First-principles data

formula, space group, method, result
Cs2InSb, "Amm2, #38", PET-MAD-S 1.6 (machine-learned potential), cell volume (8 atoms) 384.9 Å³
CuAlSSe, I212121, Hartree-Fock, cell volume (Z = 4) 367.2 Å³; volume per atom 22.95 Å³
BaCuZnGa2, "I-4m2, #119", r2SCAN+SOC, cell volume 212.4 Å³; number of formula units Z 2
Ta6MoW3, Amm2, SG4, cell volume 335.4 Å³; number of atoms in the cell 20